DFT results

[DFT (r2SCAN)] tetragonal Pd2CuAgAu4 in P4/mmm: energy above the convex hull = 14 meV atom⁻¹, crystal binding energy relative to isolated atoms = 3.69 eV/atom, N(EF) = 0.31 per eV per atom, bare Sommerfeld coefficient = 5.84 mJ/(mol K²), crystallographic density Dx = 15.12 g/cm3, E_form (SOC) = -0.111 eV/atom
[PBEsol+DMFT] tetragonal Ta5V in P4/mmm, -3% uniaxial deformation along [110]: γel = 23.358 mJ/(mol K²)
[r2SCAN, harmonic, at constant volume] tetragonal MgRe2Al in P4mm: r2SCAN harmonic phonon heat capacity at 298 K = 89.2 J/(mol K)
[PBEsol+DMFT] tetragonal IrPdGe4 in P4/mmm: γel = 4.434 mJ/(mol K²)
[PBEsol+DMFT] tetragonal Ti2NiAl8 in P4/mmm, same cell size and shape as Zr2NiAl8: γel = 17.45 mJ/(mol K²)
[DFT (r2SCAN)] monoclinic Li3MnPdO6 in C2: energy above the convex hull = 113 meV atom⁻¹, crystal binding energy relative to isolated atoms = 4.23 eV/atom, N(EF) = 0.34 per eV per atom, bare Sommerfeld coefficient = 8.7 mJ/(mol K²), crystallographic density Dx = 4.44 g/cm3
[DFT (r2SCAN)] CaCuAg in P21/c: energy above the convex hull = 49 meV atom⁻¹, crystal binding energy relative to isolated atoms = 3.12 eV/atom, N(EF) = 0.43 per eV per atom, bare Sommerfeld coefficient = 3.06 mJ/(mol K²), crystallographic density Dx = 5.71 g/cm3
[DFT (r2SCAN)] Fe2CuAl in I4/mmm: energy above the convex hull = 49 meV atom⁻¹, crystal binding energy relative to isolated atoms = 4.35 eV/atom, N(EF) = 0.34 per eV per atom, bare Sommerfeld coefficient = 3.24 mJ/(mol K²), crystallographic density Dx = 6.91 g/cm3
[r2SCAN+rVV10] amorphous In69Sn19W7Mg5 oxide (remark: a learned potential made the glass): S_vib(300 K) = 2.61 k_B per atom, phonon zero-point energy = 63.7 meV atom⁻¹
[DFT (r2SCAN)] monoclinic PdAl3 in P21/m: energy above the convex hull = 46 meV atom⁻¹, crystal binding energy relative to isolated atoms = 4.18 eV/atom, N(EF) = 0.28 per eV per atom, bare Sommerfeld coefficient = 2.60 mJ/(mol K²), crystallographic density Dx = 4.98 g/cm3; vs experimental value: PdAl3 (phase not stated): density = 4.583 g/cm³ (X-ray)
[PBEsol+DMFT] CoPt4Ni in P4/mmm, +2.25% uniaxial strain along [100], other dimensions held: γel = 76.20 mJ/(mol K²)
[DFT (r2SCAN)] tetragonal ScHf2Pt9 in P4/mmm: energy above the convex hull = 0.0 meV atom⁻¹, crystal binding energy relative to isolated atoms = 6.81 eV/atom, N(EF) = 0.32 per eV per atom, bare Sommerfeld coefficient = 8.9 mJ/(mol K²), crystallographic density Dx = 18.7 g/cm3, E_form (SOC) = -1.128 eV/atom
[r2SCAN+rVV10] Ta3Te2 in I4/mmm: energy above the convex hull = 16 meV atom⁻¹, crystal binding energy relative to isolated atoms = 6.29 eV/atom, N(EF) = 0.45 per eV per atom, bare Sommerfeld coefficient = 5.35 mJ/(mol K²), crystallographic density Dx = 11.86 g/cm3, E_form (SOC) = -0.290 eV/atom
[DFT (r2SCAN)] Y6As2P3Se in C2/m: energy above the convex hull = 4 meV atom⁻¹, crystal binding energy relative to isolated atoms = 5.53 eV/atom, N(EF) = 0.16 per eV per atom, bare Sommerfeld coefficient = 4.6 mJ/(mol K²), crystallographic density Dx = 5.00 g/cm3
[DFT (r2SCAN)] orthorhombic Pd3Ag in Pmm2: energy above the convex hull = 32 meV atom⁻¹, crystal binding energy relative to isolated atoms = 3.80 eV/atom, N(EF) = 1.23 per eV per atom, bare Sommerfeld coefficient = 11.64 mJ/(mol K²), crystallographic density Dx = 11.44 g/cm3
[DFT (r2SCAN)] monoclinic Au2ZnAl in Cm: energy above the convex hull = 39 meV atom⁻¹, crystal binding energy relative to isolated atoms = 3.26 eV/atom, N(EF) = 0.20 per eV per atom, bare Sommerfeld coefficient = 1.92 mJ/(mol K²), crystallographic density Dx = 12.54 g/cm3, E_form (SOC) = -0.300 eV/atom